{"formula": "SnK2Br3I3", "sg": "Fmm2, orthorhombic", "xc": "PBE", "unit-cell volume [Å³]": 1459, "number of formula units Z": 4, "volume per atom [Å³]": 40.52}